First-principles data

Sr4GaSb4 (P42/nmc) by r2SCAN+rVV10 => energy above hull 44 meV/atom, cohesive energy 3.49 eV/atom, states at Fermi level 0.47 per eV per atom, unenhanced Sommerfeld coefficient 9.99 mJ/(mol K²), density 4.86 g/cm³, formation energy with spin-orbit coupling -1.049 eV/atom
Co3GeSe5 (P2/m) by r2SCAN => energy above hull 26 meV/atom, cohesive energy 3.72 eV/atom, states at Fermi level 0.26 per eV per atom, unenhanced Sommerfeld coefficient 5.40 mJ/(mol K²), density 7.13 g/cm³
K2NaCu2Cl6 (C2/m) by r2SCAN+U+rVV10 => energy above hull 74 meV/atom, states at Fermi level 0.45 per eV per atom, unenhanced Sommerfeld coefficient 11.6 mJ/(mol K²), density 2.58 g/cm³
Ca2ScZrSb4 (P2/m) by r2SCAN+rVV10 => energy above hull 25 meV/atom, cohesive energy 4.25 eV/atom, states at Fermi level 0.27 per eV per atom, unenhanced Sommerfeld coefficient 5.12 mJ/(mol K²), density 5.19 g/cm³, formation energy with spin-orbit coupling -1.034 eV/atom
Ba8IrPdAu2 (P2/m) by r2SCAN => energy above hull 0.0 meV/atom, cohesive energy 3.34 eV/atom, states at Fermi level 0.48 per eV per atom, unenhanced Sommerfeld coefficient 13.4 mJ/(mol K²), density 5.40 g/cm³, formation energy with spin-orbit coupling -0.456 eV/atom
FeAsSe (P2/m) by r2SCAN => energy above hull 91 meV/atom, cohesive energy 3.55 eV/atom, states at Fermi level 0.14 per eV per atom, unenhanced Sommerfeld coefficient 0.99 mJ/(mol K²), density 7.17 g/cm³ [measured: FeAsSe (arsenopyrite type, P21/c): density = 7.24 g/cm³ (298 K, X-ray density)]
BaBiO3 (barium bismuthate) (C2/m) by r2SCAN => energy above hull 45 meV/atom, cohesive energy 4.52 eV/atom, states at Fermi level 0.14 per eV per atom, unenhanced Sommerfeld coefficient 1.70 mJ/(mol K²), density 7.72 g/cm³, formation energy with spin-orbit coupling -1.862 eV/atom [measured: BaBiO3 (orthorhombic): density = 7.88 g/cm³]
Co2GaSe4 (Fd-3m) by r2SCAN => energy above hull 55 meV/atom, cohesive energy 3.62 eV/atom, states at Fermi level 0.26 per eV per atom, unenhanced Sommerfeld coefficient 4.34 mJ/(mol K²), density 6.30 g/cm³
Rh9Ir2Zn (P4/mmm) by r2SCAN => energy above hull 25 meV/atom, cohesive energy 5.45 eV/atom, states at Fermi level 1.05 per eV per atom, unenhanced Sommerfeld coefficient 29.8 mJ/(mol K²), density 13.82 g/cm³, formation energy with spin-orbit coupling -0.069 eV/atom
Ca2SbSe (C2/m) by r2SCAN+rVV10 => energy above hull 109 meV/atom, cohesive energy 4.09 eV/atom, states at Fermi level 0.29 per eV per atom, unenhanced Sommerfeld coefficient 2.72 mJ/(mol K²), density 4.10 g/cm³, formation energy with spin-orbit coupling -1.606 eV/atom
Mg2ZrIn3 (Cmmm) by r2SCAN => energy above hull 7 meV/atom, cohesive energy 3.01 eV/atom, states at Fermi level 0.31 per eV per atom, unenhanced Sommerfeld coefficient 4.38 mJ/(mol K²), density 6.17 g/cm³
Y3FeGe3 (C2/m) by r2SCAN => energy above hull 38 meV/atom, cohesive energy 4.89 eV/atom, states at Fermi level 0.42 per eV per atom, unenhanced Sommerfeld coefficient 6.86 mJ/(mol K²), density 6.07 g/cm³
Ba2RhPd3As4 (P-4m2) by r2SCAN => energy above hull 58 meV/atom, cohesive energy 4.14 eV/atom, states at Fermi level 0.57 per eV per atom, unenhanced Sommerfeld coefficient 13.4 mJ/(mol K²), density 7.88 g/cm³
Mg4Ir7Sb6 (Im-3m) by r2SCAN => energy above hull 64 meV/atom, cohesive energy 4.60 eV/atom, states at Fermi level 0.22 per eV per atom, unenhanced Sommerfeld coefficient 9.0 mJ/(mol K²), density 11.66 g/cm³, formation energy with spin-orbit coupling -0.335 eV/atom
Sr4Cu3Ag (Pmm2) by r2SCAN => energy above hull 42 meV/atom, cohesive energy 2.80 eV/atom, states at Fermi level 0.58 per eV per atom, unenhanced Sommerfeld coefficient 11.04 mJ/(mol K²), density 4.63 g/cm³
IrS2 (iridium disulfide) (P-1) by r2SCAN+rVV10 => energy above hull 111 meV/atom, cohesive energy 5.00 eV/atom, states at Fermi level 0.02 per eV per atom, unenhanced Sommerfeld coefficient 0.15 mJ/(mol K²), density 8.00 g/cm³, formation energy with spin-orbit coupling -0.422 eV/atom [measured: IrS2 (Pnma): cohesive energy = 4.77 eV per atom, density = 8.43 g/cm³ (300 K), formation enthalpy = -33 kcal/mol (298 K)]
Sc6SnSi2Se3 (C2/m) by r2SCAN => energy above hull 70 meV/atom, cohesive energy 4.97 eV/atom, states at Fermi level 0.23 per eV per atom, unenhanced Sommerfeld coefficient 6.5 mJ/(mol K²), density 4.39 g/cm³, formation energy with spin-orbit coupling -1.278 eV/atom
LaMnRuP2 (I-4m2) by r2SCAN => energy above hull 70 meV/atom, cohesive energy 5.11 eV/atom, states at Fermi level 0.33 per eV per atom, unenhanced Sommerfeld coefficient 3.85 mJ/(mol K²), density 6.70 g/cm³
Ag2AlF6 (P21/c) by r2SCAN => energy above hull 42 meV/atom, cohesive energy 4.01 eV/atom, states at Fermi level 0.19 per eV per atom, unenhanced Sommerfeld coefficient 3.96 mJ/(mol K²), density 4.69 g/cm³
BaAuGa2Sn (I4mm) by r2SCAN => energy above hull 0.0 meV/atom, cohesive energy 3.47 eV/atom, states at Fermi level 0.40 per eV per atom, unenhanced Sommerfeld coefficient 4.75 mJ/(mol K²), density 7.96 g/cm³, formation energy with spin-orbit coupling -0.601 eV/atom
Y3Rh2AgIn3 (P-62m) by r2SCAN => energy above hull 13 meV/atom, cohesive energy 4.42 eV/atom, states at Fermi level 0.64 per eV per atom, unenhanced Sommerfeld coefficient 13.50 mJ/(mol K²), density 7.85 g/cm³
Pd4Pt7In (P-1) by r2SCAN => energy above hull 60 meV/atom, cohesive energy 5.01 eV/atom, states at Fermi level 1.29 per eV per atom, unenhanced Sommerfeld coefficient 36.5 mJ/(mol K²), density 17 g/cm³, formation energy with spin-orbit coupling -0.124 eV/atom
Mn3O(PO4)3 (P21/m) by r2SCAN+U => energy above hull 61 meV/atom, states at Fermi level 0.10 per eV per atom, unenhanced Sommerfeld coefficient 4.4 mJ/(mol K²), density 3.42 g/cm³
Rh2ZrGe (Cmcm) by r2SCAN => energy above hull 65 meV/atom, cohesive energy 5.97 eV/atom, states at Fermi level 0.51 per eV per atom, unenhanced Sommerfeld coefficient 4.84 mJ/(mol K²), density 9.58 g/cm³